Formula; Symmetry; System; Functional; Remark; Result
ilmenite-type ZnSnO3; R-3; Sn vacancy; r2SCAN with HSE06 band edges; further charges may be stable; "unpaired electrons (charge +1) 1; unpaired electrons (charge 0) 2; unpaired electrons (charge -2) 0.00; unpaired electrons (charge -3) 1; unpaired electrons (charge -4) 0.00"
ZnGa2S4; P-42m; Eu on Zn's site; r2SCAN with HSE06 band edges; -; "unpaired electrons (charge +1) 6; unpaired electrons (charge 0) 7"
Ca3WO6; R-3, rhombohedral; C on the O site (CO), on the 18f position with (x, y, z) = (0.03, 0.19, 0.4); r2SCAN with HSE06 band edges; further charges may be stable; "unpaired electrons (charge +4) 0.00; unpaired electrons (charge +2) 0.00; unpaired electrons (charge +1) 1; unpaired electrons (charge -1) 1; unpaired electrons (charge -2) 0.00"
AlV3O9; C2/c, monoclinic; Cl on the O site (Cl_O), on the 8f position with (x, y, z) = (0.17, 0.04, 0.85); r2SCAN with HSE06 band edges; further charges may be stable; "unpaired electrons (charge +1) 0.00; unpaired electrons (charge 0) 1"
BaZn2(PO4)2; P21/c; N on O's site, site 4e at 0.23 0.08 0.8; r2SCAN with HSE06 band edges; -; "unpaired electrons (charge +1) 2; unpaired electrons (charge 0) 1; unpaired electrons (charge -1) 0.00"
RuPSe; P21/c; Ru vacancy; r2SCAN with HSE06 band edges; further charges may be stable; "unpaired electrons (charge +1) 1; unpaired electrons (charge 0) 2; unpaired electrons (charge -1) 1; unpaired electrons (charge -2) 0.00"
4BS (Pb5O4(SO4)); -; Tl on the Pb site (TlPb), crystallographic site 4e, x/a = 0.38, y/b = 0.06, z/c = 0.62; r2SCAN with HSE06 band edges; -; "unpaired electrons (charge +1) 0.00; unpaired electrons (charge 0) 1; unpaired electrons (charge -1) 0.00"
BaTiO3; Amm2; interstitial Ti; r2SCAN with HSE06 band edges; "further charges may be stable; By its imaginary polar vibration the perfect crystal would distort at 0 K, and these numbers are for the undistorted form"; "unpaired electrons (charge +4) 0.00; unpaired electrons (charge +3) 1; unpaired electrons (charge +2) 0.00"
Cu2Al2TeS3; C2; N on Te's site; r2SCAN with HSE06 band edges; further charges may be stable; "unpaired electrons (charge 0) 1; unpaired electrons (charge -1) 0.00"
BiCuW2O8; P-1; O vacancy, site 2i at 0.5 0.73 0.92; r2SCAN with HSE06 band edges; -; "unpaired electrons (charge +2) 0.00; unpaired electrons (charge +1) 1; unpaired electrons (charge 0) 0.00; unpaired electrons (charge -1) 1; unpaired electrons (charge -2) 0.00"
SrAl4O7; C2/c, monoclinic; Si on the Al site (SiAl), on the 8f position with (x, y, z) = (0.17, 0.09, 0.79); r2SCAN with HSE06 band edges; further charges may be stable; "unpaired electrons (charge +1) 0.00; unpaired electrons (charge 0) 1"
Li2O2; C2/m, monoclinic; Li vacancy (VLi); r2SCAN with HSE06 band edges; further charges may be stable; "unpaired electrons (charge 0) 1; unpaired electrons (charge -1) 0.00"